Simulation summary

1. BePo [F-43m]: PBEsol, with HSE06's band energies percentage of hole resistivity due to acoustic phonon scattering (rounded to the nearest 5%) 40 %, momentum relaxation time τm for holes 200 fs, hole mobility along the highest-mobility axis (full matrix elements) 1300 cm²/Vs, absolute value of the Seebeck coefficient S at p = 10¹⁸ cm⁻³ (p-type, same model) 330 uV/K, density of states effective mass m*d of holes from HSE06 bands 0.43 m₀, μ(m*_DOS/m0)^(3/2) for holes 370 cm²/Vs
2. InS [P63/mmc]: PBEsol, with HSE06's band energies percentage of hole resistivity due to acoustic phonon scattering (rounded to the nearest 5%) 5 %, momentum relaxation time τm for holes 21 fs, μh along c (tetragonal, trigonal or hexagonal) 180 cm²/Vs, hole mobility along the highest-mobility axis (full matrix elements) 180 cm²/Vs, absolute value of the Seebeck coefficient S at p = 10¹⁸ cm⁻³ (p-type, same model) 420 uV/K, density of states effective mass m*d of holes from HSE06 bands 0.87 m₀